Computed values

BaSr3Te2Se2 (P4/nmm)
functional: HSEsol
calculated least direct gap: 2.05 eV
calculated band gap with spin-orbit coupling: 1.75 eV
density: 4.89 g/cm³
energy above competing phases: 34 meV/atom